Computed values

Sn2SiSe4 (Cm) was studied in PET-OMAD-S (machine-learned potential), where its conventional cell volume equals 396.8 Å³ and its number of atoms in the cell equals 14.

ZrPt5Au2 (No. 69) was studied in DFT (r2SCAN), where its volume of the unit cell (Z = 4) equals 523.5 Å³.